Simulation summary

MACE-MPA-0 (machine-learned potential) run on Mn-Ni compound MnNi2 in Cmcm (remark: not the ground state) finished: unit-cell volume = 139.5 Å³, number of formula units Z = 4
hybrid DFT (HSE06) run on titanium cobalt antimonide (Ti2CoSb) in P21/m finished: cell volume (8 atoms) = 134.2 Å³
DFT (r2SCAN) run on LaOS in Cmce finished: unit cell volume = 469.4 Å³, number of formula units Z = 8
DFT (r2SCAN) run on Ba2Ga3Si in P-6m2 finished: unit cell volume = 167.0 Å³, number of formula units Z = 1
hybrid DFT (HSE06) run on KTlGeCl6 in F-43m finished: unit cell volume = 990.0 Å³, number of atoms in the cell = 36
PET-OMAD-S (machine-learned potential) run on vanadium bismuth nitride (V6BiN2) in P312 finished: unit cell volume = 120.2 Å³, number of atoms in the cell = 9
DFT (PBEsol) run on Zr-Nb-Pt compound Zr3Nb3Pt2 in R32 finished: unit-cell volume (hexagonal axes, Z = 3) = 435.0 Å³
DFT (LDA) run on cadmium scandium tin oxide (CdSc2SnO6) in P-6m2 finished: volume of the unit cell = 127.1 Å³, number of formula units Z = 1, volume per atom = 12.71 Å³
DFT (r2SCAN) run on rhodium aluminum silicide (Rh2Al2Si) in P-3m1 finished: volume of the unit cell (Z = 1) = 73.85 Å³
rev-vdW-DF2 run on YbLu3O4Cl4 in Pm finished: volume of the unit cell = 219.0 Å³, number of atoms in the cell = 12
DFT (PBE) run on Fe5B2Si in I4/mcm finished: unit cell volume (Z = 4) = 315.9 Å³
DFT (PBEsol) run on CsRb3K2Tl2Te4 in Pm finished: volume of the conventional unit cell = 539.9 Å³, number of formula units Z = 1
DFT (PBEsol) run on Pb5S2Se2Te in I-4m2 (remark: doubtful: the cell's symmetry or starting geometry may have kept it from a lower structure) finished: volume of the conventional unit cell = 771.2 Å³, number of formula units Z = 2
DFT (PBE) run on Mn4O3S in I222 finished: unit cell volume = 225.1 Å³, number of formula units Z = 2
DFT (r2SCAN) run on Ga3AlAs3P in R3m finished: unit cell volume (hexagonal axes, 24 atoms) = 531.7 Å³, volume per atom = 22.16 Å³
r²SCAN+D3(BJ) run on SbPS in P1 finished: unit-cell volume = 157.2 Å³, number of atoms in the cell = 6